{"compound": "TiAu2", "space_group": "I4/mmm", "method": "optB86b-vdW", "spin moment at the Ti site [μB]": 0.42}